DFT (r2SCAN) predicts that AlOF in Pnma (absolute temperature 600 K) has an intragrain lattice thermal conductivity along a for a grain size of 100 nm of 3.7 W/m-K, a lattice thermal conductivity κL of an individual 100 nm crystallite along the b axis of 3.2 W/m-K and a lattice thermal conductivity κL of an individual 100 nm crystallite along the c axis of 3.0 W/m-K.
r2SCAN+U predicts that ZnFeCrO4 in Imma (absolute temperature 300 K) has an intragrain lattice thermal conductivity along a for a grain size of 100 nm of 10 W/m-K, a lattice thermal conductivity κL of an individual 100 nm crystallite along the b axis of 12 W/m-K and a lattice thermal conductivity κL of an individual 100 nm crystallite along the c axis of 9.2 W/m-K.
DFT (r2SCAN) gives TaO(PO4) in P4/n (absolute temperature 300 K) an intragrain lattice thermal conductivity along a for a grain size of 100 nm of 8.0 W/m-K, a lattice thermal conductivity κL of an individual 100 nm crystallite along the b axis of 8.0 W/m-K and a lattice thermal conductivity κL of an individual 100 nm crystallite along the c axis of 6.5 W/m-K.
r2SCAN+U gives NiPtF6 in P-31c (absolute temperature 600 K) an intragrain lattice thermal conductivity along a for a grain size of 100 nm of 2.8 W/m-K, a lattice thermal conductivity κL of an individual 100 nm crystallite along the b axis of 2.8 W/m-K and a lattice thermal conductivity κL of an individual 100 nm crystallite along the c axis of 4.0 W/m-K.
DFT (r2SCAN) gives Ag2InBSe4 in I-4 (absolute temperature 300 K) an intragrain lattice thermal conductivity along a for a grain size of 100 nm of 0.53 W/m-K, a lattice thermal conductivity κL of an individual 100 nm crystallite along the b axis of 0.53 W/m-K and a lattice thermal conductivity κL of an individual 100 nm crystallite along the c axis of 0.42 W/m-K.
r2SCAN+rVV10 gives Ba3VS5 in Pnma (absolute temperature 300 K) an intragrain lattice thermal conductivity along a for a grain size of 100 nm of 0.67 W/m-K, a lattice thermal conductivity κL of an individual 100 nm crystallite along the b axis of 0.77 W/m-K and a lattice thermal conductivity κL of an individual 100 nm crystallite along the c axis of 0.79 W/m-K.
DFT (r2SCAN) gives Y2O2Se in P-3m1 (at 600 K) an intragrain lattice thermal conductivity along a for a grain size of 100 nm of 5.6 W/m-K, a lattice thermal conductivity κL of an individual 100 nm crystallite along the b axis of 5.6 W/m-K and a lattice thermal conductivity κL of an individual 100 nm crystallite along the c axis of 4.8 W/m-K.
r2SCAN+U gives Sr2Ni(BO3)2 in C2/m (absolute temperature 300 K) an intragrain lattice thermal conductivity along a for a grain size of 100 nm of 3.3 W/m-K, a lattice thermal conductivity κL of an individual 100 nm crystallite along the b axis of 3.4 W/m-K and a lattice thermal conductivity κL of an individual 100 nm crystallite along the c axis of 2.7 W/m-K.
r2SCAN+rVV10 gives AgInGeSe4 in I-4 (absolute temperature 300 K) an intragrain lattice thermal conductivity along a for a grain size of 100 nm of 0.94 W/m-K, a lattice thermal conductivity κL of an individual 100 nm crystallite along the b axis of 0.94 W/m-K and a lattice thermal conductivity κL of an individual 100 nm crystallite along the c axis of 1.2 W/m-K.
r2SCAN+rVV10 gives Ba6Te2Se3S in C2/m (absolute temperature 600 K) an intragrain lattice thermal conductivity along a for a grain size of 100 nm of 1.1 W/m-K, a lattice thermal conductivity κL of an individual 100 nm crystallite along the b axis of 1.3 W/m-K and a lattice thermal conductivity κL of an individual 100 nm crystallite along the c axis of 1.2 W/m-K.
DFT (r2SCAN) gives CaLu2O4 in Cmcm (absolute temperature 300 K) an intragrain lattice thermal conductivity along a for a grain size of 100 nm of 8.2 W/m-K, a lattice thermal conductivity κL of an individual 100 nm crystallite along the b axis of 3.5 W/m-K and a lattice thermal conductivity κL of an individual 100 nm crystallite along the c axis of 3.6 W/m-K.
r2SCAN+U gives Zn2FeCr3O8 in R-3m (at 300 K) an intragrain lattice thermal conductivity along a for a grain size of 100 nm of 13 W/m-K, a lattice thermal conductivity κL of an individual 100 nm crystallite along the b axis of 13 W/m-K and a lattice thermal conductivity κL of an individual 100 nm crystallite along the c axis of 12 W/m-K.
DFT (r2SCAN) gives Sr3Ga3SbSi2O14 in P321 (absolute temperature 300 K) an intragrain lattice thermal conductivity along a for a grain size of 100 nm of 1.4 W/m-K, a lattice thermal conductivity κL of an individual 100 nm crystallite along the b axis of 1.4 W/m-K and a lattice thermal conductivity κL of an individual 100 nm crystallite along the c axis of 2.4 W/m-K.
DFT (r2SCAN) gives Al2Si2O7 in C2/c (at 600 K) an intragrain lattice thermal conductivity along a for a grain size of 100 nm of 6.2 W/m-K, a lattice thermal conductivity κL of an individual 100 nm crystallite along the b axis of 6.4 W/m-K and a lattice thermal conductivity κL of an individual 100 nm crystallite along the c axis of 7.0 W/m-K.
DFT (r2SCAN) gives AuIrS2 in R-3m (absolute temperature 300 K) an intragrain lattice thermal conductivity along a for a grain size of 100 nm of 16 W/m-K, a lattice thermal conductivity κL of an individual 100 nm crystallite along the b axis of 16 W/m-K and a lattice thermal conductivity κL of an individual 100 nm crystallite along the c axis of 14 W/m-K.
DFT (r2SCAN) gives Ca2NbO3N in Cmc21 (absolute temperature 300 K) an intragrain lattice thermal conductivity along a for a grain size of 100 nm of 4.1 W/m-K, a lattice thermal conductivity κL of an individual 100 nm crystallite along the b axis of 4.8 W/m-K and a lattice thermal conductivity κL of an individual 100 nm crystallite along the c axis of 6.0 W/m-K.
DFT (r2SCAN) predicts that EuBi2O4Cl in P4/mmm (absolute temperature 300 K) has an intragrain lattice thermal conductivity along a for a grain size of 100 nm of 7.8 W/m-K, a lattice thermal conductivity κL of an individual 100 nm crystallite along the b axis of 7.8 W/m-K and a lattice thermal conductivity κL of an individual 100 nm crystallite along the c axis of 0.94 W/m-K.
r2SCAN+rVV10 gives MnPSe4 in C2/m (absolute temperature 600 K) (remark: metallic, and in good metals electrons carry most of the heat; the lattice part leaves out scattering by electrons, so may be too high) an intragrain lattice thermal conductivity along a for a grain size of 100 nm of 0.58 W/m-K, a lattice thermal conductivity κL of an individual 100 nm crystallite along the b axis of 4.6 W/m-K and a lattice thermal conductivity κL of an individual 100 nm crystallite along the c axis of 5.3 W/m-K.
DFT (r2SCAN) predicts that CdSiAsP in I212121 (absolute temperature 600 K) has an intragrain lattice thermal conductivity along a for a grain size of 100 nm of 2.0 W/m-K, a lattice thermal conductivity κL of an individual 100 nm crystallite along the b axis of 1.9 W/m-K and a lattice thermal conductivity κL of an individual 100 nm crystallite along the c axis of 1.6 W/m-K.
r2SCAN+rVV10 gives CdBeTe2 in Pmc21 (absolute temperature 300 K) an intragrain lattice thermal conductivity along a for a grain size of 100 nm of 4.7 W/m-K, a lattice thermal conductivity κL of an individual 100 nm crystallite along the b axis of 2.8 W/m-K and a lattice thermal conductivity κL of an individual 100 nm crystallite along the c axis of 2.7 W/m-K.
r2SCAN+U+rVV10 gives RbVCl3 in P63/mmc (absolute temperature 300 K) an intragrain lattice thermal conductivity along a for a grain size of 100 nm of 0.42 W/m-K, a lattice thermal conductivity κL of an individual 100 nm crystallite along the b axis of 0.42 W/m-K and a lattice thermal conductivity κL of an individual 100 nm crystallite along the c axis of 2.8 W/m-K.
r2SCAN+rVV10 gives SrIn2S4 in Cccm (at 300 K) an intragrain lattice thermal conductivity along a for a grain size of 100 nm of 2.7 W/m-K, a lattice thermal conductivity κL of an individual 100 nm crystallite along the b axis of 1.3 W/m-K and a lattice thermal conductivity κL of an individual 100 nm crystallite along the c axis of 1.4 W/m-K.
r2SCAN+rVV10 predicts that FeS in Cmme (absolute temperature 300 K) has an intragrain lattice thermal conductivity along a for a grain size of 100 nm of 12 W/m-K, a lattice thermal conductivity κL of an individual 100 nm crystallite along the b axis of 12 W/m-K and a lattice thermal conductivity κL of an individual 100 nm crystallite along the c axis of 1.3 W/m-K.
DFT (r2SCAN) predicts that chalcopyrite MgSnP2 (absolute temperature 600 K) has an intragrain lattice thermal conductivity along a for a grain size of 100 nm of 4.0 W/m-K, a lattice thermal conductivity κL of an individual 100 nm crystallite along the b axis of 4.0 W/m-K and a lattice thermal conductivity κL of an individual 100 nm crystallite along the c axis of 4.5 W/m-K.